DFT results

r²SCAN predicts that WRhB [Cmcm] has an average Bader charge of W of 1.08 e, an average Bader charge of Rh of -0.48 e and an average Bader charge of B of -0.60 e.
HSE predicts that BiVO3 [P2_1/c, No. 14] has a calculated Eg (direct) of 2.75 eV and a calculated band gap in the presence of spin-orbit coupling of 2.40 eV.
r²SCAN predicts that EuPdIn [Pnma, No. 62] has an average Bader charge of Eu of 1.27 e, an average Bader charge of Pd of -1.19 e and an average Bader charge of In of -0.08 e.
r²SCAN gives ScAu2Ga [P6_3/mmc, No. 194] a principal component of the electric field gradient at the scandium site of -1.83 ×10²¹ V/m², a quadrupole asymmetry parameter for scandium of 0.00, an absolute value of eQV_zz/h at the scandium nucleus of 9.73 MHz, a highest nuclear quadrupole resonance frequency of scandium of 2.08 MHz, a principal component of the electric field gradient at the gallium site of 10.3 ×10²¹ V/m² and a quadrupole asymmetry parameter for gallium of 0.00.
r²SCAN predicts that Pt5Zn2Ge [Pbam] has an unscreened plasma frequency of 3.11 eV, an RMS Fermi velocity of 5.98 ×10⁵ m/s, a ρ·λ of 31.7 ×10⁻¹⁶ Ω m², a minimum plasma energy ħω_p of 2.70 eV, a max. plasma freq. of 3.69 eV and a product of bulk resistivity and mean free path (ρ0λ) along the optimal axis of 24.2 ×10⁻¹⁶ Ω m².
r²SCAN predicts that the (10-2) surface plane of AgHf14ZrO32 [P1, No. 1] has a surface energy γ of 1.5 J/m^2.
r²SCAN gives Mg5PdAg2 [Pbam] a 4d orbital population per Pd atom (occupied states) of 9.7, a Pd 4d-band center vs. EF (occupied states) of -3.20 eV, a 4d orbital population per Ag atom (occupied states) of 9.9 and an Ag 4d-band center vs. EF (occupied states) of -5.45 eV.
PET-OMAD-S (machine-learned potential) predicts that Sc2PBi [P6_3/mmc, No. 194] (+1% biaxial strain parallel to (11-20)) has an energy relative to the unstrained structure of 1.510 meV per atom and an average of the two in-plane principal stresses (tension taken as positive) of 1.107 GPa.
r²SCAN predicts that silicon diphosphate [P2_1/c, No. 14] has a 44 component of the elastic stiffness tensor in Voigt notation of 115 GPa, a 55 component of the elastic stiffness tensor in Voigt notation of 156 GPa, a 66 component of the elastic stiffness tensor in Voigt notation of 123 GPa, a 15 component of the elastic stiffness tensor in Voigt notation of -14.4 GPa, a 25 component of the elastic stiffness tensor in Voigt notation of -22.3 GPa and a 35 component of the elastic stiffness tensor in Voigt notation of -31.7 GPa.
r2SCAN+rVV10 gives ordered La3PTe0.5S1.5 [C2/m, No. 12] a worst-axis resistivity scaling figure of merit ρ0 × λ of 30.2 ×10⁻¹⁶ Ω m².
HSE predicts that O on P's site in Sr3ScP3 [P21/c] (site 4e at 0.38 0.08 0.66) has a (+/0) level relative to the valence band maximum of 2.02 eV and a (+/0) level's depth below the conduction band minimum of 0.33 eV.
HSE predicts that Pt4Au3Sn [I4/mmm, No. 139] has a formation energy per atom of -0.2 eV atom⁻¹.
r2SCAN+U predicts that Cs2NaCrO4 [P2_1, No. 4] has a formation energy per atom of -2.0 eV atom⁻¹.
r2SCAN + spin-orbit coupling gives conduction-band electrons in ammonium metaarsenite [P2_1/c, No. 14] a Seebeck coefficient α for a doping density of 1e+18/cm³ at 900 K of -775 μV/K, a Seebeck coefficient α for a doping density of 1e+19/cm³ at 900 K of -576 μV/K, a Seebeck coefficient α for a doping density of 1e+20/cm³ at 900 K of -379 μV/K and a Seebeck coefficient α for a doping density of 1e+21/cm³ at 900 K of -190 μV/K.
r2SCAN+rVV10 gives C16H11N3 [P-1, No. 2] a K/μ of 2.55, a longitudinal elastic wave velocity (vl) of 3.52 km s⁻¹, a speed of sound (transverse waves) of 1.78 km s⁻¹, an average sound velocity of 2.00 km s⁻¹, a Debye temperature of 282 K and a minimum lattice thermal conductivity of 0.88 W m-1 K-1.
r2SCAN + spin-orbit coupling gives IrPSe [Pca21] a VB spin splitting of 99 meV, a spin-orbit-induced spin splitting in the conduction band of 8 meV and a spin-splitting coefficient αCB of 0.18 eV Å.